* AgCo₃Ru (R3m): PBEsol+DMFT electronic specific heat coefficient C_el/T 60.10 mJ/(mol K²)
* Fe₃RhTa₄ (P4/mmm), +1.5% shear deformation between [100] and [001]: PBEsol+DMFT electronic specific heat coefficient C_el/T 66.944 mJ/(mol K²)
* Al₅Cu₂Ni₂Co (P4mm): PBEsol+DMFT electronic specific heat coefficient C_el/T 15.46 mJ/(mol K²)
* NiCo₂Ru (P-6m2), (11-20) facet, 3.8 Å thick film: PBEsol+DMFT electronic specific heat coefficient C_el/T 151.44 mJ/(mol K²)
* CaRuIrSi2 (I-4m2): PBEsol+DMFT electronic specific heat coefficient C_el/T 6.600 mJ/(mol K²)
* GaNi₂Pt (P4/mmm): PBEsol+DMFT electronic specific heat coefficient C_el/T 22.524 mJ/(mol K²)
* CuCoTi (P4/nmm): PBEsol+DMFT electronic specific heat coefficient C_el/T 14.214 mJ/(mol K²)
* antiperovskite CuFe₃N: PBEsol+DMFT electronic specific heat coefficient C_el/T 214.95 mJ/(mol K²)
* V3PtGeSi3 (P4mm): PBEsol+DMFT electronic specific heat coefficient C_el/T 18.792 mJ/(mol K²)
* Ga₃InCo₂Fe (C2/m): PBEsol+DMFT electronic specific heat coefficient C_el/T 23.653 mJ/(mol K²)
* NbTaHf (Cm): PBEsol+DMFT electronic specific heat coefficient C_el/T 9.762 mJ/(mol K²)
* NiPtSi (F-43m): PBEsol+DMFT electronic specific heat coefficient C_el/T 4.527 mJ/(mol K²)
* Au₂Pd₃Sr (P6/mmm): PBEsol+DMFT electronic specific heat coefficient C_el/T 4.224 mJ/(mol K²)
* GaZnTiMg (Pmmm): PBEsol+DMFT electronic specific heat coefficient C_el/T 5.616 mJ/(mol K²)
* Hf2TiSe3Te3 (P3m1): PBEsol+DMFT electronic specific heat coefficient C_el/T 5.409 mJ/(mol K²)
* PdCo2Pt5Ni2 (P2/m), -1% uniaxial strain along [100]: PBEsol+DMFT electronic specific heat coefficient C_el/T 123.5 mJ/(mol K²)